Computed values

Ni2Pd6Ag (P-6m2) was studied in DFT-r2SCAN, where its formation enthalpy equals 0.0 eV atom⁻¹.

PuH2CP2O6 (C2/m) was studied in DFT-r2SCAN, where its Pu local moment equals 3.62 μB.

ordered IrGa₀.₈Al₀.₂ (No. 123) was studied in DFT-r2SCAN, where its Bader volume averaged over Ir sites equals 18.9 Å³, its Bader volume averaged over Ga sites equals 9.8 Å³ and its Bader volume averaged over Al sites equals 4.1 Å³.

Within DFT-r2SCAN, a random alloy of In1.792Sc0.208O3 (Ia-3) is found to have a formation enthalpy of -2.1 eV atom⁻¹.

Within r2SCAN+rVV10, K2InAs2 (C2/m) is found to have an optical reflectivity R at 450 nm of 33 %, an optical reflectivity R at 550 nm of 32 %, an optical reflectivity R at 633 nm of 31 % and an optical reflectivity R at 650 nm of 31 %.

Within DFT-r2SCAN, Ba2Mn2PuN6 (R-3m) is found to have a Bader volume averaged over Ba sites of 24.6 Å³, a Bader volume averaged over Mn sites of 9.6 Å³, a Bader volume averaged over Pu sites of 15.8 Å³ and a Bader volume averaged over N sites of 15.3 Å³.

V₅Cr₄Au (No. 123) was studied in DFT-r2SCAN, where its Curie temperature (Tc) equals 1310 K, its mean-field ordering temperature equals 1970 K, its paramagnetic Curie temperature θp equals -3230 K and its magnon energy bandwidth equals 718 meV.

Tl₂SrSe₂ (No. 166) was studied in r2SCAN+rVV10, where its shortest Tl–Se bond length equals 3.04 Å and its shortest Sr–Se bond length equals 3.11 Å.